{"compound": "Ti2Rh2Au", "space_group": "P4/mbm", "method": "DFT-r2SCAN", "bare intraband plasma frequency ħω_p [eV]": 3.86, "minimum unscreened plasma energy over polarizations [eV]": 3.70, "energy of the lowest-lying plasmon [eV]": 11.02, "αs (opaque sample) [%]": 43, "luminous transmittance T_lum for a 10 nm thin film [%]": 19, "hyperbolic window width [eV]": 0.00}
{"compound": "AgMg3S4", "space_group": "Pm-3m", "method": "DFT-r2SCAN", "imaginary dielectric function ε2 (interband only) at 0.5 eV": 8.6, "imaginary dielectric function ε2 (interband only) at 0.75 eV": 10, "imaginary dielectric function ε2 (interband only) at 1 eV": 2.8, "imaginary dielectric function ε2 (interband only) at 1.25 eV": 0.98, "imaginary dielectric function ε2 (interband only) at 1.5 eV": 1.1, "imaginary dielectric function ε2 (interband only) at 2 eV": 1.5}